DFT results

Ga1 Rh1 Th1 [No. 157], neutral Th-on-Rh antisite defect (ThRh) (next to 3 Ga and 6 Th), pure-element reservoirs, 27-atom supercell by DFT-PBEsol -> formation energy 4.3 eV
Pd, neutral interstitial O atom (Oᵢ), pure-element reservoirs, 27-atom supercell by MACE-MPA-0 (machine-learned potential) -> formation energy 1.5 eV
BaGd2NiO5 [Immm], neutral O vacancy, O-rich by r2SCAN+U -> formation energy 5.0 eV
Mo3 N4 W1 [No. 187], neutral native N interstitial (Nᵢ), pure-element reservoirs, 32-atom supercell by rSCAN (remark: doubtful: it includes the strain energy of another functional's geometry) -> formation energy 2.8 eV